compound; functional; interfacial energy γ [J m⁻²]
CoSi/Ge (110) Schottky junction; DFT (r2SCAN); 1.73
ScPd3/SiGe (001) Schottky junction; DFT (r2SCAN); 0.04